With r2SCAN meta-GGA, we obtain for BaBi4Cu3O12 (Im-3) a DOS at E_F with SOC of 0.08 per eV per atom.
Calculations on monoclinic Mg₄IrGe (C2/c, monoclinic) with r2SCAN meta-GGA yield a DOS at E_F with SOC of 0.52 per eV per atom.
With r2SCAN meta-GGA, we obtain for tetragonal Zr₂Pd₂Sn (P4/mbm, tetragonal) a DOS at E_F with SOC of 0.50 per eV per atom.
With r2SCAN meta-GGA, we obtain for Y2Au4InAl3 (P-4m2) a DOS at E_F with SOC of 0.45 per eV per atom.
Calculations on cubic rhenium trioxide with r2SCAN meta-GGA yield a DOS at E_F with SOC of 0.21 per eV per atom.
Calculations on Sc10Ge3Bi3 (P-62m) with r2SCAN meta-GGA yield a DOS at E_F with SOC of 0.76 per eV per atom.
Calculations on hexagonal Y₃Mg₃Pt₂Ag (P-62m, hexagonal) with r2SCAN meta-GGA yield a DOS at E_F with SOC of 0.74 per eV per atom.
Calculations on orthorhombic La₂YTe₃ (Immm, orthorhombic) with r²SCAN+rVV10 yield a DOS at E_F with SOC of 0.64 per eV per atom.
Calculations on Hf2CoCuGe2 (P3m1) with r2SCAN meta-GGA yield a DOS at E_F with SOC of 0.11 per eV per atom.
With r2SCAN meta-GGA, we obtain for tetragonal YVSn (P4/nmm, tetragonal) a DOS at E_F with SOC of 0.93 per eV per atom.
With r2SCAN meta-GGA, we obtain for Ba2Sr2PdAu2 (C2/m) a DOS at E_F with SOC of 0.53 per eV per atom.
With r2SCAN meta-GGA, we obtain for monoclinic Ba₂AgAuZn (P2₁/m, monoclinic) a DOS at E_F with SOC of 0.57 per eV per atom.